First-principles data

SbAsTe3 [P3m1, #156], temperature: 300, doping: 18 by a relaxation time of 10 fs in r2SCAN => doping-optimized n-type power factor at 300 K for a 10 fs scattering time 45.1 μW/(cm K²), p-type PF_max (300 K, τ = 10 fs) 15.5 μW/(cm K²)